Simulation summary

At the r2SCAN level, NdZrSb in I4/mmm shows a unit cell volume of 324.4 Å³ and a number of formula units Z of 4.
At the r2SCAN level, As1 Be1 K1 in Pnma shows a cell volume V (12 atoms) of 293.0 Å³ and a volume per atom of 24.42 Å³.
According to r2SCAN+D3(BJ), F6 H8 N2 Ti1 in P-3m1 has a volume of the conventional unit cell (Z = 1) of 137.0 Å³.
According to r2SCAN, Cs3ThF7 in Cm has a cell volume of 552.9 Å³ and a number of formula units Z of 2.
At the r2SCAN level, Co2 S1 Se1 in P-3m1 shows a volume of the conventional unit cell of 214.0 Å³, a number of formula units Z of 4 and a volume per atom of 13.37 Å³.
According to r2SCAN, KNbSiO5 in P-3m1 has a volume of the unit cell of 231.4 Å³ and a number of atoms in the cell of 16.
According to PBEsol, β-NaFeO2-type LiGaSe<sub>2</sub> has a unit cell volume (16 atoms) of 369.4 Å³.
According to r2SCAN, Au4 Sn1 in I4/m has a cell volume V of 186.1 Å³ and a number of atoms in the cell of 10.
At the r2SCAN+rVV10 level, spinel MgCr<sub>2</sub>S<sub>4</sub> shows a conventional cell volume (56 atoms) of 1045 Å³.
At the PBEsol level, Lu2 O3 in P-3m1 shows a cell volume V (5 atoms) of 60.86 Å³.
At the r2SCAN level, baryte (BaSO<sub>4</sub>) shows a cell volume V of 348.5 Å³, a number of atoms in the cell of 24 and a volume per atom of 14.52 Å³.
According to r2SCAN, Mo8 Ta1 in I4/mmm has a unit cell volume of 285.7 Å³ and a number of formula units Z of 2.
According to PBE, LaScGe2Si2 in P2 has a unit cell volume of 252.2 Å³, a number of formula units Z of 2 and a volume per atom of 21.02 Å³.
At the r2SCAN+SOC level, WC-type ZrS shows a cell volume (Z = 1) of 35.81 Å³.
At the r2SCAN+rVV10 level, Bi2 Co1 Hf4 in I4/mcm shows a cell volume V (Z = 4) of 616.6 Å³ and a volume per atom of 22.02 Å³.
According to r2SCAN, Cs2LiScBr6 in Fm-3m has a cell volume (40 atoms) of 1284 Å³.